Calculated properties

Hf2Cu2Ga (P4/mbm) by DFT-r2SCAN => distance to the convex hull 46 meV/atom, cohesive energy per atom 4.98 eV atom⁻¹, D(E<sub>F</sub>) 0.49 per eV per atom, band-structure Sommerfeld coefficient γ<sub>band</sub> 5.80 mJ/(mol K²), crystal density 11.22 g/cm^3, formation energy with SOC -0.312 eV atom⁻¹